formula & space group & functional & result \\
\hline
AmZr2F12 & C2/m & r2SCAN & unit cell volume (60 atoms) 786.6 Å³ \\
LaMnSbO$_{6}$ & Pna2$_{1}$ & r2SCAN & cell volume (Z = 4) 437.0 Å³ \\
TaReGe & P-62m & PBEsol & unit cell volume (Z = 3) 136.9 Å³; volume per atom 15.22 Å³ \\
CaB$_{6}$ (calcium hexaboride) & Pm$\bar{3}$m & r2SCAN & unit-cell volume 70.80 Å³; number of atoms in the cell 7; volume per atom 10.11 Å³ \\